Computed values

DFT-LDA gives hexagonal Co3 Cu1 [No. 187] (remark: another spin order may be lower) a net moment of 4.52 μB/formula unit.

r2SCAN+rVV10 gives tetragonal Au2 I3 Tl1 [No. 113] a total spin moment of 0.00 μB per formula unit.

HSE06+D3 gives monoclinic H2 Mg1 O4 Si1 [No. 6] a magnetic moment of 0.00 μB/formula unit.

DFT (PBEsol) predicts that cubic I1 Li1 Mg26 Se26 [No. 216] has a net moment of 0.00 μB/formula unit.

DFT (r2SCAN) predicts that trigonal Ag2 Hf1 O3 [No. 157] has a magnetic moment of 0.00 μB/formula unit.

DFT (r2SCAN) gives Sb2S3 [C2] a magnetic moment of 0.00 μB per formula unit.

mBEEF gives trigonal Cl6 Cu1 Mn1 Rb2 [No. 164] (remark: another spin order may be lower) a magnetic moment per formula unit of 5.63 μB.

hybrid DFT (HSE06) predicts that tetragonal Ba1 P2 Zn2 [No. 139] has a magnetic moment of 0.00 μB per formula unit.

DFT (PBEsol) gives tetragonal Be3 Fe4 Si1 [No. 140] a magnetic moment of 5.32 μB/formula unit.

DFT (r2SCAN) gives CsCuZrS3 [Cmcm] a magnetic moment of 0.00 μB per formula unit.

DFT (r2SCAN) gives rhombohedral C3 Ga2 N6 [No. 167] a net moment of 0.00 μB/formula unit.

DFT (r2SCAN) gives NH4Sn2I5 [I222] a total magnetic moment of 0.00 μB/formula unit.

DFT (r2SCAN) gives trigonal C3 Mo2 Ti1 [No. 164] a total magnetic moment of 0.00 μB per formula unit.

hybrid DFT (HSE06) predicts that monoclinic Ba1 Co2 N3 Nb1 [No. 14] has a total magnetic moment of 0.00 μB per formula unit.

r2SCAN+rVV10 predicts that triclinic C$_{10}$H$_{15}$Cl$_2$CrO [No. 2] has a magnetic moment of 1.00 μB/formula unit.

DFT (r2SCAN) predicts that monoclinic Al2 Eu1 Mg2 N4 [No. 8] has a total magnetic moment per formula unit of 7.00 μB.

DFT (r2SCAN) gives tetragonal Co3 Fe3 Pd1 [No. 107] (remark: another spin order may be lower) a net magnetic moment of 14.29 μB/formula unit.

r2SCAN+rVV10 gives orthorhombic In1 S1 Zr3 [No. 63] a total spin moment per formula unit of 0.00 μB.

DFT (r2SCAN) predicts that monoclinic Ge1 Li1 N3 Si1 [No. 9] has a total magnetic moment of 0.00 μB/formula unit.

DFT (r2SCAN) gives monoclinic Br6 Gd1 K1 Na2 [No. 4] (remark: the magnetic order is undecided) a total spin moment per formula unit of 7.0 μB.

r2SCAN+rVV10 predicts that chalcopyrite LiInTe$_2$ has a net magnetic moment of 0.00 μB per formula unit.

PBE0 predicts that matlockite-type SrBrF has a magnetic moment of 0.00 μB per formula unit.

DFT (PBEsol) gives NdFe2Si2 [I4/mmm] a total spin moment of 2.72 μB/formula unit.

r2SCAN+rVV10 predicts that orthorhombic Ba1 Hg1 S2 [No. 26] has a net magnetic moment of 0.00 μB per formula unit.